Computed values

| compound | space group | functional | result |
|---|---|---|---|
| GdZn2Ge2 | I4/mmm | GGA-PBEsol | unit-cell volume (10 atoms) 183.0 Å³ |
| RbVCl6 | C2/m | r²SCAN | unit-cell volume 465.3 Å³; number of formula units Z 2; volume per atom 29.08 Å³ |
| K2CdSiS4 | No. 5 | r2SCAN+rVV10 | unit cell volume (Z = 2) 408.6 Å³ |
| Ca2MgNAs | No. 123 | DFT-LDA | unit cell volume 91.81 Å³; number of atoms in the cell 5 |
| AuAl | No. 227 | SCAN | unit-cell volume (Z = 8) 261.6 Å³ |
| Zr3Si2 | P4/mbm | r²SCAN | unit-cell volume 187.2 Å³; number of formula units Z 2; volume per atom 18.72 Å³ |
| C40 NbSi2 | - | GGA-PBE | volume of the unit cell (9 atoms) 132.4 Å³ |
| K2ThSnSe3S | No. 6 | PET-MAD-S 1.6+D3(BJ) (machine-learned potential) | volume of the unit cell (Z = 1) 238.0 Å³; volume per atom 29.75 Å³ |